First-principles data

Within r²SCAN, PrPdZn(10-10) in P-62m (Zn termination above PrPdZn) is found to have a WF of 3.74 eV.
Y6P2NS3 in C2/m was studied in r²SCAN, where its ε″ (interband, 3 eV) equals 3.8 and its ε″ (interband, 5 eV) equals 6.6.